Calculated properties

Compound  Method  Interfacial energy σ [J/m2]
H-terminated diamond (100) covered by TiAl  r2SCAN  2.85
AlN (0001) covered by YGe  r2SCAN  1.80
SiGe (110) covered by Nb3Ge  r2SCAN  0.47
InAlP2 (001) covered by Gd3Si5  r2SCAN  -0.21
GaSb (100) covered by Zr3Si2  r2SCAN  0.21
InGaAs2 (110) covered by CaSi  r2SCAN  -0.281
InGaP2 (001) covered by Pd2Ga  r2SCAN  0.74
Ge (111) covered by HfGe  r2SCAN  0.621
LaRh2 on Si(111)  r2SCAN  -1.44
Si (110) covered by Pd3P  r2SCAN  -0.20
ZnTe (001) covered by PdSi  r2SCAN  0.64
β-Ga2O3 (-201) covered by MgGa2  r2SCAN  -0.88
GaAs (100) covered by LaZn5  r2SCAN  0.05
Sr on InAlP2(001)  r2SCAN  -2.14
AlP (001) covered by ZrOs  r2SCAN  0.78